Simulation summary

## Pd2CuZn5 (I4/mmm)
DFT-r2SCAN results
E above hull: 53 meV/atom
E_coh per atom: 2.74 eV atom⁻¹
N(EF): 0.28 per eV per atom
γ_bare: 5.28 mJ/(mol K²)
crystallographic density Dx: 9.21 g/cc

## Mg2Zr7 (P-31m)
DFT-r2SCAN results
E above hull: 109 meV/atom
E_coh per atom: 4.71 eV atom⁻¹
N(EF): 0.88 per eV per atom
γ_bare: 18.81 mJ/(mol K²)
crystallographic density Dx: 5.41 g/cc

## Ba3Pd4P4 (C2/m)
DFT-r2SCAN results
E above hull: 52 meV/atom
E_coh per atom: 4.24 eV atom⁻¹
N(EF): 0.51 per eV per atom
γ_bare: 13.1 mJ/(mol K²)
crystallographic density Dx: 6.66 g/cc

## AgZn4Ga4 (I4/mmm)
DFT-r2SCAN results
E above hull: 117 meV/atom
E_coh per atom: 2.14 eV atom⁻¹
N(EF): 0.29 per eV per atom
γ_bare: 6.12 mJ/(mol K²)
crystallographic density Dx: 7.46 g/cc

## Ca3LaGa2 (Pmc21)
DFT-r2SCAN results
E above hull: 43 meV/atom
E_coh per atom: 3.06 eV atom⁻¹
N(EF): 0.85 per eV per atom
γ_bare: 12.06 mJ/(mol K²)
crystallographic density Dx: 3.72 g/cc

## MnNi3Al2 (P-3m1)
DFT-r2SCAN results
E above hull: 10 meV/atom
E_coh per atom: 4.61 eV atom⁻¹
N(EF): 0.53 per eV per atom
γ_bare: 7.44 mJ/(mol K²)
crystallographic density Dx: 6.64 g/cc

## Sr3Al2TaO9 (P-3m1)
DFT-r2SCAN results
E above hull: 37 meV/atom
E_coh per atom: 6.27 eV atom⁻¹
N(EF): 0.22 per eV per atom
γ_bare: 7.7 mJ/(mol K²)
crystallographic density Dx: 6.15 g/cc
formation energy E_f calculated with spin–orbit coupling (SOC): -3.196 eV atom⁻¹

## La3Ga2Si4 (C2/m)
DFT-r2SCAN results
E above hull: 24 meV/atom
E_coh per atom: 4.77 eV atom⁻¹
N(EF): 0.46 per eV per atom
γ_bare: 9.72 mJ/(mol K²)
crystallographic density Dx: 5.52 g/cc

## La4CuGe8 (Pmm2)
DFT-r2SCAN results
E above hull: 78 meV/atom
E_coh per atom: 4.56 eV atom⁻¹
N(EF): 0.38 per eV per atom
γ_bare: 11.7 mJ/(mol K²)
crystallographic density Dx: 6.52 g/cc

## Ti4NbGa3 (I4/mcm)
DFT-r2SCAN results
E above hull: 11 meV/atom
E_coh per atom: 4.70 eV atom⁻¹
N(EF): 0.67 per eV per atom
γ_bare: 12.56 mJ/(mol K²)
crystallographic density Dx: 6.24 g/cc

## CaIr3Ga4 (P4/mmm)
DFT-r2SCAN results
E above hull: 72 meV/atom
E_coh per atom: 4.89 eV atom⁻¹
N(EF): 0.44 per eV per atom
γ_bare: 8.24 mJ/(mol K²)
crystallographic density Dx: 10.41 g/cc
formation energy E_f calculated with spin–orbit coupling (SOC): -0.522 eV atom⁻¹

## LiThBr4 (P2/m)
r2SCAN+rVV10 results
E above hull: 67 meV/atom
E_coh per atom: 4.07 eV atom⁻¹
N(EF): 0.12 per eV per atom
γ_bare: 1.68 mJ/(mol K²)
crystallographic density Dx: 5.18 g/cc
formation energy E_f calculated with spin–orbit coupling (SOC): -1.747 eV atom⁻¹

## Pd5Sn3 (Cmmm)
DFT-r2SCAN results
E above hull: 65 meV/atom
E_coh per atom: 4.24 eV atom⁻¹
N(EF): 0.36 per eV per atom
γ_bare: 6.80 mJ/(mol K²)
crystallographic density Dx: 10.77 g/cc
formation energy E_f calculated with spin–orbit coupling (SOC): -0.451 eV atom⁻¹

## Ag3IrI2F6 (C2/m)
DFT-r2SCAN results
E above hull: 0.0 meV/atom
E_coh per atom: 3.15 eV atom⁻¹
N(EF): 0.14 per eV per atom
γ_bare: 4.1 mJ/(mol K²)
crystallographic density Dx: 6.14 g/cc
formation energy E_f calculated with spin–orbit coupling (SOC): -1.199 eV atom⁻¹

## Sr2CaGa (I-4)
DFT-r2SCAN results
E above hull: 51 meV/atom
E_coh per atom: 2.36 eV atom⁻¹
N(EF): 0.51 per eV per atom
γ_bare: 4.80 mJ/(mol K²)
crystallographic density Dx: 3.09 g/cc

## CuTa2S4 (P3m1)
r2SCAN+rVV10 results
E above hull: 30 meV/atom
E_coh per atom: 5.80 eV atom⁻¹
N(EF): 0.31 per eV per atom
γ_bare: 5.18 mJ/(mol K²)
crystallographic density Dx: 7.47 g/cc
formation energy E_f calculated with spin–orbit coupling (SOC): -1.063 eV atom⁻¹

## Ta4VRu5 (P4/mmm)
DFT-r2SCAN results
E above hull: 79 meV/atom
E_coh per atom: 7.13 eV atom⁻¹
N(EF): 0.89 per eV per atom
γ_bare: 21.0 mJ/(mol K²)
crystallographic density Dx: 13.93 g/cc
formation energy E_f calculated with spin–orbit coupling (SOC): -0.343 eV atom⁻¹

## Zr3NiPd3As4 (Pm)
DFT-r2SCAN results
E above hull: 24 meV/atom
E_coh per atom: 5.04 eV atom⁻¹
N(EF): 0.12 per eV per atom
γ_bare: 3.2 mJ/(mol K²)
crystallographic density Dx: 8.13 g/cc

## BaSr6Bi3Fe3O16 (I4mm)
r2SCAN+U results
E above hull: 96 meV/atom
N(EF): 0.13 per eV per atom
γ_bare: 8.7 mJ/(mol K²)
crystallographic density Dx: 6.39 g/cc
formation energy E_f calculated with spin–orbit coupling (SOC): -2.235 eV atom⁻¹

## Zr2Se (C2/m)
DFT-r2SCAN results
E above hull: 95 meV/atom
E_coh per atom: 5.60 eV atom⁻¹
N(EF): 0.78 per eV per atom
γ_bare: 5.52 mJ/(mol K²)
crystallographic density Dx: 6.33 g/cc

## PtVS2 (R-3m)
DFT-r2SCAN results
E above hull: 195 meV/atom
E_coh per atom: 4.82 eV atom⁻¹
N(EF): 0.33 per eV per atom
γ_bare: 3.12 mJ/(mol K²)
crystallographic density Dx: 8.21 g/cc
formation energy E_f calculated with spin–orbit coupling (SOC): -0.744 eV atom⁻¹

## Y2RhAu3Ga4 (P-4m2)
DFT-r2SCAN results
E above hull: 48 meV/atom
E_coh per atom: 4.25 eV atom⁻¹
N(EF): 0.43 per eV per atom
γ_bare: 10.0 mJ/(mol K²)
crystallographic density Dx: 10.12 g/cc
formation energy E_f calculated with spin–orbit coupling (SOC): -0.742 eV atom⁻¹

## LaIrGe2Si (I4mm)
DFT-r2SCAN results
E above hull: 21 meV/atom
E_coh per atom: 5.49 eV atom⁻¹
N(EF): 0.30 per eV per atom
γ_bare: 3.55 mJ/(mol K²)
crystallographic density Dx: 8.66 g/cc
formation energy E_f calculated with spin–orbit coupling (SOC): -0.792 eV atom⁻¹

## Ti6AuAl5 (P2/m)
DFT-r2SCAN results
E above hull: 0.0 meV/atom
E_coh per atom: 4.60 eV atom⁻¹
N(EF): 0.55 per eV per atom
γ_bare: 15.7 mJ/(mol K²)
crystallographic density Dx: 5.28 g/cc
formation energy E_f calculated with spin–orbit coupling (SOC): -0.487 eV atom⁻¹

## La5Mg24 (I-43m)
DFT-r2SCAN results
E above hull: 67 meV/atom
E_coh per atom: 2.15 eV atom⁻¹
N(EF): 0.73 per eV per atom
γ_bare: 49.9 mJ/(mol K²)
crystallographic density Dx: 2.80 g/cc

## CaCoGa3 (C2/m)
DFT-r2SCAN results
E above hull: 80 meV/atom
E_coh per atom: 3.42 eV atom⁻¹
N(EF): 0.30 per eV per atom
γ_bare: 3.50 mJ/(mol K²)
crystallographic density Dx: 5.83 g/cc

## BiSc4Te3 (Cmmm)
r2SCAN+rVV10 results
E above hull: 57 meV/atom
E_coh per atom: 4.55 eV atom⁻¹
N(EF): 0.64 per eV per atom
γ_bare: 12.08 mJ/(mol K²)
crystallographic density Dx: 6.27 g/cc
formation energy E_f calculated with spin–orbit coupling (SOC): -1.175 eV atom⁻¹

## Am2TiO4 (I4/mmm)
r2SCAN+U results
E above hull: 3 meV/atom
N(EF): 0.23 per eV per atom
γ_bare: 3.78 mJ/(mol K²)
crystallographic density Dx: 10.54 g/cc
formation energy E_f calculated with spin–orbit coupling (SOC): -3.200 eV atom⁻¹

## Sc3Pd2Zn3 (P-62m)
DFT-r2SCAN results
E above hull: 64 meV/atom
E_coh per atom: 3.68 eV atom⁻¹
N(EF): 0.63 per eV per atom
γ_bare: 11.84 mJ/(mol K²)
crystallographic density Dx: 6.28 g/cc

## CuScSn2Se5 (Cmc21)
r2SCAN+rVV10 results
E above hull: 117 meV/atom
E_coh per atom: 3.93 eV atom⁻¹
N(EF): 0.51 per eV per atom
γ_bare: 10.80 mJ/(mol K²)
crystallographic density Dx: 5.60 g/cc
formation energy E_f calculated with spin–orbit coupling (SOC): -0.725 eV atom⁻¹

## Sc3Ga3Al2 (Cmcm)
DFT-r2SCAN results
E above hull: 46 meV/atom
E_coh per atom: 4.06 eV atom⁻¹
N(EF): 0.62 per eV per atom
γ_bare: 11.76 mJ/(mol K²)
crystallographic density Dx: 4.46 g/cc

## PdAg4Au3 (C2/m)
DFT-r2SCAN results
E above hull: 24 meV/atom
E_coh per atom: 3.31 eV atom⁻¹
N(EF): 0.29 per eV per atom
γ_bare: 5.44 mJ/(mol K²)
crystallographic density Dx: 13.75 g/cc
formation energy E_f calculated with spin–orbit coupling (SOC): -0.077 eV atom⁻¹